First-principles data

r2SCAN+rVV10 on a learned potential's paths predicts that Cd vacancy (Va_{Cd}) diffusion in ordered Hg₀.₅Cd₀.₅Te (space group #115) (ion charge: 2, path: the easiest that leads in all three directions) has a 3D migration barrier via the mobile ion's own sites only of 1.08 eV.